First-principles data

Q: What does r2SCAN+rVV10 give for Y8Sb4AsSe3 (space group No. 166)?
A: The mean Bader basin volume (Y) is 16.4 Å³, the mean Bader basin volume (Sb) is 40.1 Å³, the mean Bader basin volume (As) is 34.9 Å³ and the mean Bader basin volume (Se) is 33.3 Å³.

Q: What does r2SCAN+rVV10 give for C13H19ClO3 (space group P21)?
A: The volume is 8 Å³/atom.

Task: estimate the PBEsol result for calcium tungstate (space group No. 88) (at 6 GPa).
Answer: lowest optical phonon at the zone centre (negative if imaginary) 72.69 cm⁻¹

Q: What does r2SCAN+rVV10 give for Y2SnS4 (space group No. 12)?
A: The electron density of states mass is 1.2 m_e, the effective density of conduction states at 300 K is 3.2e+19 per cm³, the distance to the next conduction band is 0.56 eV, the hole mass is 0.63 m_e, the hole density of states mass is 0.69 m_e and the effective density of valence states at 300 K is 1.4e+19 per cm³.